Compound	Symmetry	System	Functional	Remark	Result
Rb3KTl2I6	C2/m	-	r2SCAN+rVV10	-	electron m* (∥ a) 0.44 m₀; b-axis electron effective mass 0.45 m₀; out-of-plane (⊥ ab) electron effective mass m* 1.6 m₀
Sr8RhSi2O14	C2	-	r²SCAN	-	energy above the convex hull 1 meV/atom; cohesive energy (E_coh) 5.71 eV per atom; crystal density 4.95 g/cc
Pd2AgSb	Fm-3m	-	r²SCAN	-	imaginary dielectric function ε_2 (interband only) at 3 eV 12; imaginary dielectric function ε_2 (interband only) at 5 eV 6.0
Au3Ge	Pm-3m	-	rev-vdW-DF2	-	average volume per atom 18 Å³ per atom
PdB2O4	I-42d	B-site Be, site 8d at 1.0 0.25 0.12, in the growth that favours it most	r2SCAN with HSE06 band edges	further charges may be stable	ΔE_f(q = 0) with the Fermi energy at the VBM 1.58 eV; ΔE_f(q = -1) with the Fermi energy at the VBM 2.42 eV
CrFe2Pd2	I4/mmm	-	HISS	doubtful: the cell isn't fully relaxed	calculated band gap 0.0 eV
TiFeNiAl	F-43m	neutral Fe-on-Ti antisite, 32-atom cell, from the pure elements	r²SCAN	-	formation energy E_f 1.0 eV
YNp5P6	C2/m	-	r²SCAN	-	first-neighbor distance r(Np–P) 2.87 Å; first-neighbor distance r(Y–P) 2.87 Å